Simulation summary

| Formula | Symmetry | Functional | Result |
|---|---|---|---|
| C<sub>12</sub>H<sub>12</sub>Cl<sub>2</sub>N<sub>2</sub>O<sub>3</sub> | P-1 | r2SCAN+rVV10 | cell volume (Z = 2) 626.8 Å³; volume per atom 10.11 Å³ |
| Sr2Zn3F10 | C2/m | r²SCAN | cell volume 756.0 Å³; number of atoms in the cell 60; volume per atom 12.60 Å³ |
| Cu<sub>2</sub>CrTi<sub>3</sub>(PO<sub>4</sub>)<sub>6</sub> | P1 | r2SCAN+U | cell volume (Z = 1) 437.4 Å³; volume per atom 12.15 Å³ |
| Ta<sub>6</sub>IrPd | I4/mmm | r²SCAN | cell volume (Z = 2) 273.4 Å³ |
| Mg<sub>2</sub>Au<sub>5</sub>Ga | Pbam | r²SCAN | cell volume 273.3 Å³; number of formula units Z 2; volume per atom 17.08 Å³ |
| Mn<sub>2</sub>VI<sub>6</sub> | Pnnm | HSE | cell volume (18 atoms) 603.4 Å³ |
| KLiF<sub>2</sub> | Cmce | r2SCAN+rVV10 | cell volume 448.6 Å³; number of formula units Z 8; volume per atom 14.02 Å³ |
| Cu4MgSc4Ti2S12 | R-3m | r²SCAN | cell volume (hexagonal axes, 69 atoms) 1265 Å³ |
| CoCuAl<sub>2</sub> | Fm-3m | r²SCAN | cell volume 194.7 Å³; number of atoms in the cell 16; volume per atom 12.17 Å³ |
| RbZnInAs2 | C2/m | r2SCAN+rVV10 | cell volume 571.4 Å³; number of formula units Z 4 |
| Na<sub>2</sub>SnF<sub>6</sub> | P-31m | PET-MAD-S 1.6 (machine-learned potential) | cell volume 120.4 Å³; number of formula units Z 1 |
| CaSiO<sub>3</sub> | Cmcm | GGA-PBEsol | cell volume (20 atoms) 186.4 Å³; volume per atom 9.320 Å³ |